DFT results

Within DFT (r2SCAN), In$_{2}$CuNaSe$_{4}$ [Ama2] is found to have a reflectivity at 589 nm of 22.21 %, a RI at 589 nm of 2.697, a RI at 193 nm of 2.152 and an extinction coefficient k at 193 nm of 1.673.

Pb2HgO2Cl2 [C2/m] was studied in HSE06+BSE, where its reflectivity at 589 nm equals 18.82 % and its RI at 589 nm equals 2.533.

Within LAK, PdPt$_{2}$Ta [Pmmn] is found to have a reflectivity at 589 nm of 53.49 %, a RI at 589 nm of 4.387, an extinction coefficient k at 589 nm of 2.950, a RI at 193 nm of 1.248 and an extinction coefficient k at 193 nm of 2.312.

B$_{5}$N$_{3}$As$_{2}$ [Imm2] (at the lattice parameters of B$_{5}$N$_{3}$P$_{2}$) was studied in DFT (r2SCAN), where its reflectivity at 589 nm equals 20.46 %, its extinction coefficient k at 589 nm equals 0.073, its RI at 193 nm equals 3.404 and its extinction coefficient k at 193 nm equals 1.287.